Calculated properties

With r2SCAN meta-GGA, we obtain for orthorhombic Ba4Pd3Cu in Pmm2, #25 a shear modulus of 13.6 GPa, a Young's modulus of 35.4 GPa, a Poisson ratio of 0.30, a density of 6.21 g/cm³, a hydrostatic bulk modulus of 28.5 GPa and a universal anisotropy index of 0.34.
With r2SCAN meta-GGA, we obtain for Sr2Ca3Rh2 in C2/m a shear modulus of 15.0 GPa, a Young's modulus of 38.7 GPa, a Poisson ratio of 0.29, a density of 3.91 g/cm³, a hydrostatic bulk modulus of 28.2 GPa and a universal anisotropy index of 1.2.
Calculations on orthorhombic YSbSe3 in Pnma, #62 with r²SCAN+D4 yield a shear modulus of 22 GPa and a Young's modulus of 55 GPa.
Calculations on orthorhombic CaHfO3 in Imma, #74 with r2SCAN meta-GGA yield a shear modulus of 99.0 GPa, a Young's modulus of 250 GPa, a Poisson ratio of 0.26, a density of 6.88 g/cm³, a hydrostatic bulk modulus of 173 GPa and a universal anisotropy index of 0.10.